Calculated properties

Task: estimate the r²SCAN result for Al4CoFe3 (P4/mmm).
Answer: calculated energy gap 0.00 eV

Task: estimate the r²SCAN result for a (10-17) slab of Sc3N (R-3m).
Answer: specific surface energy 1.41 J m⁻²

Q: What does r²SCAN+rVV10 give for Er2TbRb3S6 (C2/m)?
A: The mean atomic volume is 26.6 Å3/atom.

Q: What does HSE06 give for MnNiF8 (P-421m)?
A: The calculated energy gap is 3.13 eV.

Task: estimate the r²SCAN with spin–orbit coupling result for TeSe4 (Cc) (remark: The undoped crystal's own electrons and holes change the coefficient by 10 μV/K or more up to 10¹⁸ per cm³ at 600 K and up to 10¹⁹ at 900 K, and the second set's often at heavier doping and lower temperature too. Those values hang on the gap, and on giving electrons and holes the same relaxation time. r2SCAN usually makes a gap too narrow. HSE06 gives these bands a gap of 1.09 eV).
Answer: intrinsic conductivity normalised by the relaxation time τ at 600 K 0.010 ×10¹⁸ per Ω m s and intrinsic conductivity normalised by the relaxation time τ at 900 K 0.16 ×10¹⁸ per Ω m s

Task: estimate the PBEsol result for Mg2Rh6CaSr3 (R3m).
Answer: mean atomic volume 19.2 Å3/atom

Q: What does r²SCAN give for KNa2BN2 (I4/mmm)?
A: The G-modulus is 9.5 GPa, the E is 26.6 GPa, the Poisson's ratio (μ) is 0.41, the ρ_calc is 2.26 g cm⁻³, the bulk modulus of elasticity is 48.2 GPa and the A^U is 38.

Task: estimate the r²SCAN+rVV10 result for a cubic ErSb(100)/cubic PrB6(111) stack.
Answer: work per unit area to separate the interface into two free surfaces 0.947 J m⁻², minimum atom–atom distance between film and substrate 2.42 angstrom and interfacial contact potential 0.108 eV

Task: estimate the r²SCAN+rVV10 result for a-Si29.8Ca6.1O60.9N3.2 (remark: a learned potential made the glass).
Answer: volumetric mass density 2.479 g cm⁻³, E 73.580 GPa, avg. CN of cations 4.279, mean bond distance 1.805 angstrom and energy of formation from the elements -2.927 eV per atom

Q: What does r²SCAN give for the (001) surface of Y3Ru (Pnma) (ending in Ru over Y)?
A: The azimuthally averaged tensile surface stress is -0.4 N/m.

Task: estimate the r²SCAN with HSE06 band edges result for Zr on Tb's site in TbErAg2Se4 (Cmm2) (remark: further charges may be stable).
Answer: 300 K emission peak width (FWHM) for capture of a VBM hole by the 0 charge state 0.27 eV

Task: estimate the HSE06 result for Al2B2AsP3 (Pm).
Answer: calculated smallest valence-to-conduction band gap at the same k-point 1.415 eV

Task: estimate the r²SCAN+rVV10 result for La6SeS5 (C2/m).
Answer: mean atomic volume 25.7 Å3/atom

Task: estimate the HSE06 result for BiAg7F12 (R-3).
Answer: calculated spin-resolved band gap (one channel) 3.75 eV

Task: estimate the PBEsol result for Ta2Ni (I4/mmm).
Answer: lowest zone-center optical phonon frequency (negative if imaginary) 101.5 cm^-1

Q: What does r²SCAN+rVV10 give for MgBi4S7 (Cm)?
A: The number of electrons in occupied 6s states per Bi atom is 1.9, the mean energy of the filled bismuth 6s states measured from the valence band edge is -10.09 eV, the number of electrons in occupied 6p states per Bi atom is 2.2, the number of electrons in occupied 3p states per S atom is 4.8 and the mean energy of the filled sulfur 3p states measured from the valence band edge is -2.37 eV.